{"formula": "AlB2-type MnB2", "case": "(10-11) face", "xc": "DFT (r2SCAN)", "E_vac − E_F [eV]": 4.80, "measured": "MnB2 (P6/mmm): work function 4.13 eV (298 K)"}
{"formula": "Nb3VB8", "sg": "No. 191", "case": "(10-14) face", "xc": "DFT (r2SCAN)", "E_vac − E_F [eV]": 4.40}
{"formula": "Ni3Be2Si", "sg": "P-3m1", "case": "(10-11) surface, no spin", "xc": "DFT-PBEsol", "E_vac − E_F [eV]": 4.71}
{"formula": "Lu2OsAl3", "sg": "No. 194", "case": "(11-22) face", "xc": "DFT (r2SCAN)", "E_vac − E_F [eV]": 3.73}